Simulation summary

We ran r2SCAN+rVV10 on the (001) face of In5AuTe8 [C2] (outermost layer a half layer of InTe2, subsurface Te) and found that its mean surface energy is 0.51 J/m² and its mean tensile surface stress averaged over directions is 0.3 N/m. When the (103) face of Sc2Ba3O7 [I4/mmm] (outermost layer O, subsurface Ba and, on the other side, outermost layer ScO, subsurface O) is calculated with DFT (r2SCAN), the mean surface energy is 0.97 J/m² and the mean tensile surface stress averaged over directions is 0.0 N/m. When the (111) surface of Sr4Ti4O11 [Amm2] (ending in Sr2O5 over 2 Ti and, on the other side, ending in 2 Ti over Sr2O5) is calculated with DFT (r2SCAN), the mean surface energy is 1.22 J/m² and the mean tensile surface stress averaged over directions is -1.2 N/m. When the (10-11) face of AgPt2Ni [R-3m] (outermost layer Ag, subsurface Pt and, on the other side, outermost layer Pt, subsurface Ni) is calculated with DFT (r2SCAN), the mean surface energy is 1.68 J/m² and the mean tensile surface stress averaged over directions is 2.1 N/m. We ran DFT (r2SCAN) on the (0001) face of zirconium [P63/mmc] (outermost layer Zr, subsurface Zr) and found that its mean surface energy is 1.63 J/m² and its mean tensile surface stress averaged over directions is 1.3 N/m. As measured, Zr (α (hcp), P63/mmc) has a mean surface energy of 1.9 J/m². When the (100) face of cubic antiperovskite AuCa3N (outermost layer Ca2N, subsurface CaAu and, on the other side, outermost layer CaAu, subsurface Ca2N) is calculated with DFT (r2SCAN), the mean surface energy is 0.69 J/m² and the mean tensile surface stress averaged over directions is 0.9 N/m. When the (001) face of Pt4Pd3Fe [I4/mmm] (outermost layer 2 Pt, subsurface FePd and, on the other side, outermost layer 2 Pd, subsurface 2 Pt) is calculated with DFT (r2SCAN), the mean surface energy is 1.83 J/m² and the mean tensile surface stress averaged over directions is 2.4 N/m. When the (0001) face of SnAl3Ga2Ba5 [P-6m2] (outermost layer Ba, subsurface BaGa and, on the other side, outermost layer BaSn, subsurface Ba) is calculated with DFT (r2SCAN), the mean surface energy is 0.54 J/m² and the mean tensile surface stress averaged over directions is 0.5 N/m. We ran DFT (r2SCAN) on the (010) face of Au2PdNiBa8 [P2/m] (outermost layer Ba2Pd, subsurface Ba2Au and, on the other side, outermost layer Ba2Au, subsurface Ba2Ni) and found that its mean surface energy is 0.48 J/m² and its mean tensile surface stress averaged over directions is 0.2 N/m. When the (110) surface of Fe14CoGe [Cmmm] (ending in 2 Fe (out of Fe3Ge) over 4 Fe and, on the other side, ending in FeGe (out of Fe3Ge) over 4 Fe) is calculated with DFT (r2SCAN), the mean surface energy is 2.48 J/m² and the mean tensile surface stress averaged over directions is 2.3 N/m. We ran DFT (r2SCAN) on the (111) face of Cr4InMgSe8 [F-43m] (outermost layer Mg, subsurface 3 Se and, on the other side, outermost layer Cr, subsurface In) and found that its mean surface energy is 0.67 J/m² and its mean tensile surface stress averaged over directions is 0.8 N/m. We ran DFT (r2SCAN) on the (001) face of Rh5MnMg2B2 [P4/mbm] (outermost layer Mn (out of Mg2MnB2), subsurface 5 Rh and, on the other side, outermost layer Mg2B2 (out of Mg2MnB2), subsurface 5 Rh) and found that its mean surface energy is 2.51 J/m² and its mean tensile surface stress averaged over directions is 1.7 N/m. We ran DFT (r2SCAN) on the (10-11) face of PtRh3Y2 [R-3m] (outermost layer Rh, subsurface Y and, on the other side, outermost layer Y, subsurface Rh2Pt) and found that its mean surface energy is 1.94 J/m² and its mean tensile surface stress averaged over directions is 2.9 N/m. When the (110) face of Au4AgMg [C2/m] (outermost layer a half layer of Au, subsurface Ag and, on the other side, outermost layer a half layer of Au, subsurface Au and Mg) is calculated with DFT (r2SCAN), the mean surface energy is 1.05 J/m² and the mean tensile surface stress averaged over directions is 1.2 N/m. We ran DFT (r2SCAN) on the (101) face of BaSi6ON8 [Imm2] (outermost layer a half layer of Ba, subsurface 2 N) and found that its mean surface energy is 2.06 J/m² and its mean tensile surface stress averaged over directions is 0.1 N/m. We ran DFT (r2SCAN) on the (100) face of Al2NiFe [P4/mmm] (outermost layer NiAl, subsurface FeAl and, on the other side, outermost layer FeAl, subsurface NiAl) and found that its mean surface energy is 2.09 J/m² and its mean tensile surface stress averaged over directions is 1.9 N/m. We ran DFT (r2SCAN) on the (001) face of Mn2PrSi2 [I4/mmm] (outermost layer Pr, subsurface Si and, on the other side, outermost layer Si, subsurface 2 Mn) and found that its mean surface energy is 1.63 J/m² and its mean tensile surface stress averaged over directions is 0.4 N/m. We ran DFT (r2SCAN) on the (010) surface of Y7Au2Te2 [Imm2] (ending in Y over Y and Y and, on the other side, ending in YTe2 over Y) and found that its mean surface energy is 0.83 J/m² and its mean tensile surface stress averaged over directions is 0.9 N/m. We ran r2SCAN+rVV10 on the (100) face of In3AgAs2Se2 [P-4m2] (outermost layer In2AsSe, subsurface AgInAsSe and, on the other side, outermost layer AgInAsSe, subsurface In2AsSe) and found that its mean surface energy is 0.63 J/m² and its mean tensile surface stress averaged over directions is 0.4 N/m. When the (101) face of In6Y11Ge4 [I4/mmm] (outermost layer Y, subsurface 2 In and, on the other side, outermost layer 2 Y, subsurface 2 In) is calculated with DFT (r2SCAN), the mean surface energy is 1.17 J/m² and the mean tensile surface stress averaged over directions is 1.4 N/m. We ran DFT (r2SCAN) on the (01-12) face of ordered Zr0.75Ti0.25Zn2 [R3m] (outermost layer 6 Zn, subsurface 2 Zr and, on the other side, outermost layer ZrTi, subsurface 2 Zn) and found that its mean surface energy is 1.69 J/m² and its mean tensile surface stress averaged over directions is 1.5 N/m. When the (100) surface of Ca4Ir8As7 [P21/m] (ending in As over CaAs and, on the other side, ending in Ca over As) is calculated with DFT (r2SCAN), the mean surface energy is 1.01 J/m² and the mean tensile surface stress averaged over directions is 0.7 N/m. We ran DFT (r2SCAN) on the (001) surface of Ba4Zr3TiO12 [P4/mmm] (ending in BaO over TiO2 and, on the other side, ending in ZrO2 over BaO, ZrO2, BaO and ZrO2) and found that its mean surface energy is 1.06 J/m², its filled surface states above valence top is 0.70 eV, its empty surface states below conduction bottom is 0.19 eV and its mean tensile surface stress averaged over directions is 1.6 N/m. We ran DFT (r2SCAN) on the (110) face of Al16Rh7Hf6 [Fm-3m] (outermost layer 2 Al, subsurface 2 Hf and, on the other side, outermost layer Hf2Rh3Al8, subsurface 2 Al) and found that its mean surface energy is 1.95 J/m² and its mean tensile surface stress averaged over directions is 2.2 N/m.